Simulation summary

chalcopyrite CdSnSb2 / r2SCAN+rVV10 / share of the equilibrium shape on {001} 0.0 %
Hf2Hg in I4/mmm / r2SCAN+rVV10 / share of the equilibrium shape on {001} 9 %